Calculated properties

At the r²SCAN+rVV10 level, hexagonal Ba<sub>7</sub>Br<sub>2</sub>Cl<sub>12</sub> (P-6, no. 174) (at a temperature of 300 K) shows a cubic anharmonicity of the forces at classical thermal amplitudes as a percentage of the harmonic term of 21, a percent of heat-carrying phonon scattering due to four-phonon processes of 22 and a coherence contribution to lattice thermal conductivity in percent of 49. According to r²SCAN+U, MnH2P2O7 (C2/c) (at 600 K) has a cubic anharmonicity of the forces at classical thermal amplitudes as a percentage of the harmonic term of 19. At the r²SCAN+rVV10 level, Cs4Ga2Se5 (P-1) (at 300 K) shows a cubic anharmonicity of the forces at classical thermal amplitudes as a percentage of the harmonic term of 24, a percent of heat-carrying phonon scattering due to four-phonon processes of 15 and a coherence contribution to lattice thermal conductivity in percent of 37. According to r²SCAN+U, cobaltkieserite (CoSO<sub>4</sub>·H<sub>2</sub>O) (at a temperature of 300 K) has a cubic anharmonicity of the forces at classical thermal amplitudes as a percentage of the harmonic term of 15. According to r²SCAN, monoclinic Ag<sub>2</sub>CdSiSeS<sub>3</sub> (Cm, no. 8) (at a temperature of 300 K) has a cubic anharmonicity of the forces at classical thermal amplitudes as a percentage of the harmonic term of 22, a percent of heat-carrying phonon scattering due to four-phonon processes of 29 and a coherence contribution to lattice thermal conductivity in percent of 24. At the r²SCAN level, orthorhombic CsNaHfO<sub>3</sub> (Cmcm, no. 63) (at a temperature of 300 K) shows a cubic anharmonicity of the forces at classical thermal amplitudes as a percentage of the harmonic term of 18, a percent of heat-carrying phonon scattering due to four-phonon processes of 13 and a coherence contribution to lattice thermal conductivity in percent of 4. At the r²SCAN level, cubic Mg<sub>3</sub>NF<sub>3</sub> (Pm-3m, no. 221) (at a temperature of 600 K) shows a cubic anharmonicity of the forces at classical thermal amplitudes as a percentage of the harmonic term of 19, a percent of heat-carrying phonon scattering due to four-phonon processes of 24 and a coherence contribution to lattice thermal conductivity in percent of 10. According to r²SCAN+U, NiV(BO3)2 (P-1) (at 300 K) has a cubic anharmonicity of the forces at classical thermal amplitudes as a percentage of the harmonic term of 13, a percent of heat-carrying phonon scattering due to four-phonon processes of 4 and a coherence contribution to lattice thermal conductivity in percent of 2. At the r²SCAN+U level, MgV4O9 (P4/n) (at 300 K) shows a cubic anharmonicity of the forces at classical thermal amplitudes as a percentage of the harmonic term of 16, a percent of heat-carrying phonon scattering due to four-phonon processes of 18 and a coherence contribution to lattice thermal conductivity in percent of 37. According to r²SCAN+U, rhombohedral CuNi<sub>2</sub>IrO<sub>6</sub> (R3, no. 146) (at a temperature of 600 K) has a cubic anharmonicity of the forces at classical thermal amplitudes as a percentage of the harmonic term of 23, a percent of heat-carrying phonon scattering due to four-phonon processes of 11 and a coherence contribution to lattice thermal conductivity in percent of 9. At the r²SCAN level, cubic TbPtSb (F-43m, no. 216) (at a temperature of 300 K) shows a cubic anharmonicity of the forces at classical thermal amplitudes as a percentage of the harmonic term of 16, a percent of heat-carrying phonon scattering due to four-phonon processes of 8 and a coherence contribution to lattice thermal conductivity in percent of 1. According to r²SCAN, orthorhombic Zn<sub>2</sub>VN<sub>3</sub> (Cmc2<sub>1</sub>, no. 36) (at a temperature of 600 K) has a cubic anharmonicity of the forces at classical thermal amplitudes as a percentage of the harmonic term of 23, a percent of heat-carrying phonon scattering due to four-phonon processes of 13 and a coherence contribution to lattice thermal conductivity in percent of 3. According to r²SCAN, YHfSbO6 (P-31c) (at 300 K) has a cubic anharmonicity of the forces at classical thermal amplitudes as a percentage of the harmonic term of 14, a percent of heat-carrying phonon scattering due to four-phonon processes of 3 and a coherence contribution to lattice thermal conductivity in percent of 4. At the r²SCAN+rVV10 level, monoclinic RbSn<sub>4</sub>S<sub>8</sub> (C2/m, no. 12) (at a temperature of 600 K) shows a cubic anharmonicity of the forces at classical thermal amplitudes as a percentage of the harmonic term of 27, a percent of heat-carrying phonon scattering due to four-phonon processes of 14 and a coherence contribution to lattice thermal conductivity in percent of 15. At the r²SCAN+rVV10 level, orthorhombic ZrGeSeS<sub>3</sub> (Cmc2<sub>1</sub>, no. 36) (at a temperature of 600 K) shows a cubic anharmonicity of the forces at classical thermal amplitudes as a percentage of the harmonic term of 23, a percent of heat-carrying phonon scattering due to four-phonon processes of 13 and a coherence contribution to lattice thermal conductivity in percent of 3. At the r²SCAN+rVV10 level, monoclinic CaYBiSe<sub>4</sub> (P2/m, no. 10) (at a temperature of 600 K) shows a cubic anharmonicity of the forces at classical thermal amplitudes as a percentage of the harmonic term of 27, a percent of heat-carrying phonon scattering due to four-phonon processes of 14 and a coherence contribution to lattice thermal conductivity in percent of 12.